{"formula": "C₁₂H₁₆CdK₂N₁₂O₁₆", "sg": "C2/m, no. 12", "xc": "r2SCAN+rVV10", "elastic constant (C46) [GPa]": 5.6}
{"formula": "ZnLa₂PbO₆", "sg": "R3̄, no. 148", "xc": "DFT-PBEsol", "mean electron mass [m_e]": 0.63}
{"formula": "BaSr₂Al₂Sn₂", "sg": "Immm, no. 71", "xc": "PBEsol with spin–orbit coupling", "highest phonon energy [meV]": 45}
{"formula": "Fe₃Ir₂Ni₅", "sg": "P3m1, no. 156", "case": "+3% strain applied along the [0001] axis", "xc": "PBEsol+DMFT", "largest lasting moment of a d shell in the paramagnet [μB]": 2.161, "largest instantaneous moment of a d shell [μB]": 2.548}
{"formula": "Rb₂NaNpS₄", "sg": "P2/m, no. 10", "xc": "r2SCAN+rVV10 shifted to the HSE06 gap", "refractive index at 589 nm (at 51° from c)": 2.28, "refractive index at 589 nm (at 33° from a)": 2.89, "refractive index at 589 nm (along b)": 4.83}
{"formula": "Mg4AlSe5", "sg": "I4/mmm", "xc": "PET-OMAD-S (machine-learned potential)", "elastic constant C44 [GPa]": 37.00, "Poisson's ratio (Hill average)": 0.232, "longitudinal speed of sound in a polycrystal [km/s]": 5.172, "transverse speed of sound in a polycrystal [km/s]": 3.056, "elastic Debye temperature [K]": 371.0}
{"formula": "C₆H₆NNaO₃S", "sg": "P2₁/c, no. 14", "xc": "r2SCAN+rVV10", "energy above hull [meV/atom]": 165, "cohesive energy [eV/atom]": 4.84, "density [g/cm³]": 1.72}
{"formula": "K-dawsonite (KAl(CO₃)(OH)₂)", "xc": "DFT-r2SCAN", "strongest infrared line [cm-1]": 1521, "strongest infrared line's intensity [km/mol]": 1545, "total infrared intensity [km/mol]": 7641, "highest polar longitudinal frequency [cm-1]": 3606}
{"formula": "Ra2PoF2", "sg": "I4/mmm", "xc": "r2SCAN+rVV10", "volume [Å³/atom]": 29.6}
{"formula": "CuCrZrS₄", "sg": "Imma, no. 74", "xc": "DFT-r2SCAN", "mean Bader charge (Cu) [e]": 0.62, "mean Bader charge (Cr) [e]": 1.40, "mean Bader charge (Zr) [e]": 2.18, "mean Bader charge (S) [e]": -1.05}
{"formula": "Sr₂CuGa", "sg": "Amm2, no. 38", "xc": "DFT-r2SCAN", "bulk modulus [GPa]": 32}
{"formula": "D023 Cu3Zn", "sg": "I4/mmm", "xc": "DFT-r2SCAN", "absorption of a small sphere in water (400 to 700 nm) [μm²/μm³]": 29, "absorption of a small sphere in water (700 to 1350 nm) [μm²/μm³]": 0.62}
{"formula": "HoAu₃Al₇", "sg": "R3̄c, no. 167", "xc": "DFT-r2SCAN", "interband ε2 (0.5 eV)": 20, "interband ε2 (0.75 eV)": 18, "interband ε2 (1 eV)": 24, "interband ε2 (1.25 eV)": 31, "interband ε2 (1.5 eV)": 29, "interband ε2 (2 eV)": 33}
{"formula": "zincblende MgSe", "xc": "DFT-HSE06", "calculated band gap [eV]": 3.65, "experiment": "band gap = 4.05 eV (zinc blende, 300 K)"}
{"formula": "TiNiPtIn", "sg": "F4̄3m, no. 216", "xc": "DFT-r2SCAN", "volume [Å³/atom]": 15.4}
{"formula": "CsHS", "sg": "P21/m", "xc": "r2SCAN0", "calculated smallest direct gap [eV]": 5.195}
{"formula": "BiSbTe₃", "sg": "P2/m, no. 10", "case": "nitrogen-on-tellurium substitution (NTe), Wyckoff position 2n (0.28, 0.5, 0.36)", "xc": "DFT-HSE06", "transition level above valence band (0/-1) [eV]": 0.00, "transition level below conduction band (0/-1) [eV]": 0.65}
{"formula": "Sn₃Be₃Se₄Te₂", "sg": "P3m1, no. 156", "xc": "DFT-PBEsol", "volume [Å³/atom]": 26.8}
{"formula": "SrNi2Ir3", "sg": "P6/mmm", "xc": "DFT-r2SCAN", "elastic constant (C11) [GPa]": 297, "elastic constant (C12) [GPa]": 145, "elastic constant (C13) [GPa]": 134, "elastic constant (C33) [GPa]": 336, "elastic constant (C44) [GPa]": 93.4}
{"formula": "F-43m AgI(100) on P-4m2 InGaSb2(001) [zincblende (100)], fit 4", "xc": "r2SCAN+rVV10", "shortest distance across [Å]": 2.66}
{"formula": "ZrCo2GaAl4", "sg": "I4/mmm", "xc": "DFT-r2SCAN", "permittivity at 633 nm (ε1)": 5.9, "permittivity at 633 nm (ε2)": 19}
{"formula": "Y₆Co₂Zn(1 0 0) surface", "sg": "Immm, no. 71", "case": "top layer Y, then Y and Y₂Co₂Zn", "xc": "DFT-r2SCAN", "surface energy [J/m2]": 1.03}
{"formula": "TaO(PO₄)", "sg": "Pnma, no. 62", "xc": "DFT-r2SCAN", "cohesive energy with spin-orbit coupling [eV/atom]": 6.40}
{"formula": "VFeSb", "sg": "P6₃/mmc, no. 194", "case": "-3% strain applied along the [11̄00] axis", "xc": "SevenNet-0 (machine-learned potential)", "remark": "doubtful: the cells may differ in a second way, such as a distortion that only some of them made, so their differences needn't come from the stated change", "energy relative to the unstrained cell [meV/atom]": -16.38, "uniaxial stress, positive in tension [GPa]": 7.966}